Q: What does PBEsol+DMFT give for Al3RhS6 (space group R-3, no. 148) (uniaxial strain ε = +1.6% along [0001])?
A: The max. long-lived d moment (PM state) is 0.022 μ_B and the largest unscreened (instantaneous) d-shell local moment is 1.154 μ_B.

Q: What does PBE0 give for the fluorine–carbon complex (FO–CO) in monoclinic gallium oxide?
A: The charge-state transition level (1-/1+) referenced to the VBM is 3.52 eV.

Task: estimate the HSE12 result for Al3CuNiPt (space group P4mm, no. 99) (remark: without LO-TO splitting).
Answer: top zone-centre optical mode 376 cm⁻¹

Q: What does r²SCAN give for CuTc4Ti5 (space group P4/mmm, no. 123)?
A: The interband ε2 at 3 eV is 28 and the interband ε2 at 5 eV is 13.

Q: What does r2SCAN+rVV10 give for Mn2Rh (space group Cmcm, no. 63)?
A: The magnetic moment is 0.00 μ_B/atom.

Task: estimate the HSE06+SOC result for negative charge carriers (e⁻) in As2BaGa2O7 (space group R32, no. 155).
Answer: maximum S²σ/τ at 300 K 14 ×10¹⁰ W/(m K² s), maximum S²σ/τ at 600 K 23 ×10¹⁰ W/(m K² s) and maximum S²σ/τ at 900 K 26 ×10¹⁰ W/(m K² s)

Q: What does r2SCAN+rVV10 give for InSb2Zn2 (space group I4/mmm, no. 139)?
A: The Vzz at the Zn nucleus is -1.07 ×10²¹ V/m², the ηQ(Zn) is 0.00, the magnitude of the Zn quadrupole coupling constant is 3.15 MHz, the highest zero-field quadrupole resonance frequency of the Zn nuclei is 0.944 MHz, the Vzz at the In nucleus is 0.89 ×10²¹ V/m² and the ηQ(In) is 0.00.

Q: What does r²SCAN give for Ba2MgB6O12 (space group R-3)?
A: The G is 35 GPa and the E-modulus is 89 GPa.

Task: estimate the GGA-PBEsol result for InLuO8W2 (space group P-3m1, no. 164) (remark: without LO-TO splitting).
Answer: top zone-centre optical mode 986 cm⁻¹

Task: estimate the r2SCAN+rVV10 result for Mn5Ge3(0001) (P63/mcm) on SrZn2P2(0001) (P-3m1) (remark: this method failed a lab check: work of separation).
Answer: work per unit area to separate the interface into two free surfaces 1.94 J/m^2

Q: What does r²SCAN give for the (103) facet of B2LuRh2 (space group I4/mmm, no. 139)?
A: The surface energy is 1.82 J/m^2.

Task: estimate the DD-RSH-CAM result for a cadmium-on-magnesium antisite defect (CdMg) in Cd4MgSe5 (space group I-4, no. 82) (remark: further charges may be stable).
Answer: charge-state transition level (0/2+) referenced to the VBM 0.05 eV and charge-state transition level (0/2+) under the CBM 2.46 eV

Task: estimate the BEEF-vdW result for Fe3Ge2Sn (space group P6/mmm, no. 191) (uniaxial strain ε = -1.5% along [11-20]).
Answer: cell volume per atom 15.6 A^3/atom

Q: What does r²SCAN give for NpNiSi3 (space group I4mm)?
A: The Vzz at the Ni nucleus is -0.96 ×10²¹ V/m², the ηQ(Ni) is 0.05, the magnitude of the Ni quadrupole coupling constant is 3.76 MHz and the highest zero-field quadrupole resonance frequency of the Ni nuclei is 1.88 MHz.

Task: estimate the r2SCAN+rVV10 result for AgAlP2Se6 (space group C2, no. 5).
Answer: dNN(P–Se) 2.21 Å, dNN(Al–Se) 2.57 Å and dNN(Ag–Se) 2.85 Å

Task: estimate the r²SCAN result for TiCo6Ge6 (space group P6/mmm).
Answer: Vzz at the Ti nucleus -4.48 ×10²¹ V/m², ηQ(Ti) 0.00, magnitude of the Ti quadrupole coupling constant 26.7 MHz, highest zero-field quadrupole resonance frequency of the Ti nuclei 5.73 MHz, Vzz at the Co nucleus 1.76 ×10²¹ V/m² and ηQ(Co) 0.53

Q: What does HSE give for AlGeNi (space group F-43m, no. 216) (uniaxial strain ε = +0.8% along [110])?
A: The calculated band gap is 0.00 eV.

Task: estimate the r2SCAN+rVV10 result for Au5Si2Te7 (space group C2, no. 5).
Answer: worst-axis ρ0λ 75.2 ×10⁻¹⁶ Ω m²

Q: What does r2SCAN+SOC give for holes in the valence band of Ba2FO3Sc (space group I4mm, no. 107)?
A: The Seebeck coefficient (1e+18 cm⁻³ doping, 300 K) is 646 μV K⁻¹, the Seebeck coefficient (1e+19 cm⁻³ doping, 300 K) is 448 μV K⁻¹, the Seebeck coefficient (1e+20 cm⁻³ doping, 300 K) is 251 μV K⁻¹ and the Seebeck coefficient (1e+21 cm⁻³ doping, 300 K) is 81 μV K⁻¹.

Task: estimate the r²SCAN result for Ag5CaY4 (space group P4/mmm, no. 123).
Answer: hyperbolic bandwidth 0.00 eV and mean imaginary part of the interband dielectric function from 800 to 2500 nm 29

Task: estimate the r2SCAN with HSE06 band edges result for a barium dopant on a potassium site (BaK) in KO2Sc (space group R-3m, no. 166) (in the growth environment that most promotes this defect) (remark: further charges may be stable).
Answer: defect formation energy E^f for a mid-gap Fermi level -0.03 eV

Q: What does HSE give for Cl6CuMnTl2 (space group I4/m, no. 87)?
A: The calculated band gap is 1.61 eV.

Q: What does r2SCAN+U give for the (100) facet of Cl6LiRb2V (space group C2/m, no. 12) (outermost layer Rb, subsurface Cl)?
A: The mean tensile surface stress (τ11 + τ22)/2 is 0.1 N/m.

Q: What does r²SCAN give for Ga5Sr3 (space group Cmcm, no. 63)?
A: The ħω_p (intraband, unscreened) is 2.64 eV, the lowest unscreened intraband plasma energy over electric-field directions is 1.94 eV, the lowest plasmon excitation energy is 11.99 eV, the solar-weighted absorptance of an optically thick sample is 46 %, the visible transmittance T_vis at a film thickness of 10 nm is 17 % and the hyperbolic bandwidth is 0.00 eV.